Simulation summary

According to DFT-HSE06, a Br dopant on a Te site in tetragonal BaCaTe₄ (P4/nbm) has a transition level ε(0/1−) measured from the VBM of 0.07 eV and a transition level ε(0/1−) measured down from the CBM of 0.79 eV.
According to PET-OMat-S (machine-learned potential), monoclinic Ru₂Si₄Zr₃ (C2/m) has a lowest zone-centre optic mode frequency (negative when imaginary) of 109.6 cm-1.
At the DFT-r2SCAN level, orthorhombic PtZr₅ (Cmmm) shows an abs. cross section per particle volume (small sphere in water, 400–700 nm) of 15 μm²/μm³ and an abs. cross section per particle volume (small sphere in water, 700–1350 nm) of 3.7 μm²/μm³.
At the r²SCAN with HSE06 band edges level, O vacancy in YBiO3 (Pnma) (site 8d at 0.18 0.57 0.66) (remark: further charges may be stable) shows a zero-phonon line (ZPL) for electron capture at q = +1 of 2.02 eV, a reorganization energy for electron capture by the q = +1 defect of 0.68 eV, an average phonon energy for electron capture in charge state +1 of 43 meV, a lower-bound Huang-Rhys factor for capture of an electron by the defect with charge +1 of 15.8, a classical barrier for nonradiative electron capture in the +1 charge state of 0.65 eV and an emission peak energy for radiative electron capture in charge state +1 of 1.33 eV.
At the r²SCAN+rVV10 level, KZrPS5 (C2/m) shows a size of the Zr NMR quadrupolar coupling C_Q of 16.4 MHz, a Zr NQR frequency ν_NQR (highest line) of 4.50 MHz, a V_zz(P) of -2.78 ×10²¹ V/m² and an asymmetry parameter η of the P EFG tensor of 0.85.
According to r²SCAN+rVV10, tetragonal Br₃InLi₂ (P4̄m2) has an energy above the hull (EAH) of 44 meV/atom, an atomization energy per atom of 3.08 eV atom⁻¹ and a density of 3.85 g cm⁻³.
According to DFT-HSE06, a 2D slab of Hf₂PtSe₁₀Sn₂ has a calculated maximum gap around the Fermi energy of 1.554 eV and a calculated highest occupied to lowest unoccupied eigenvalue gap of 1.554 eV.
According to SevenNet-0 (machine-learned potential), trigonal Al₂MgO₆Zr (P3̄m1) has a Voigt–Reuss–Hill shear modulus of 65.66 GPa, a Hill-averaged Young's modulus of 174.6 GPa, a C11 of 236.3 GPa, a C12 of 108.9 GPa, a C13 of 152.8 GPa and a C33 of 243.0 GPa.
At the DFT-r2SCAN level, tetragonal RbS₄Y (P4/nbm) (600 K) shows a phonon frequency at which cumulative κ_lat reaches 50% of the total of 57 cm-1 and a phonon frequency at which cumulative κ_lat reaches 90% of the total of 158 cm-1.
According to DFT-r2SCAN, trigonal F₆TcTl₂ (P3̄m1) has a net magnetization of 0.00 Bohr magnetons per atom.
According to DFT-r2SCAN, Hf2ON2 (P1) has a conduction-band effective mass of 0.69 m0.
At the DFT-r2SCAN level, hexagonal Ni₅Sn (P6̄2m) shows a mean density of states in a window of roughly ±0.2 eV centred on E_F of 1.170 states/eV per atom, a spin polarization P close to the Fermi level of -55.66 % and a maximum local spin moment of 0.495 Bohr magnetons.